Simulation summary

* cubic magnesium oxide (space group #221): PET-MAD-S 1.6 (machine-learned potential) energy relative to the rock-salt phase 810.7 meV per atom